Simulation summary

orthorhombic platinum monogermanide; PET-OMAD-S (machine-learned potential); unit-cell volume: 129.1 Å³; number of atoms in the cell: 8
Mg3Zn2S2SeTe2 (Cm); r2SCAN meta-GGA; unit-cell volume (20 atoms): 515.0 Å³; volume per atom: 25.75 Å³
Al<sub>2</sub>P<sub>2</sub>Se<sub>6</sub> (#146); r2SCAN+rVV10; unit-cell volume (hexagonal axes): 683.4 Å³; number of formula units Z: 3
Pt3Ni7 (Pmm2); EAM (force field); unit-cell volume: 119.7 Å³; number of formula units Z: 1
MnFeGe<sub>4</sub> (#97); SevenNet-l3i5 (machine-learned potential); unit-cell volume: 175.0 Å³; number of formula units Z: 2
MgPdNiIn (#216); r2SCAN meta-GGA; unit-cell volume: 248.8 Å³; number of atoms in the cell: 16; volume per atom: 15.55 Å³
delafossite PtCoO<sub>2</sub>; CHGNet 0.3.0 (machine-learned potential); unit-cell volume (hexagonal axes): 128.9 Å³; number of formula units Z: 3
cubic Laves phase LaPt<sub>2</sub>; r2SCAN meta-GGA; unit-cell volume: 478.8 Å³; number of atoms in the cell: 24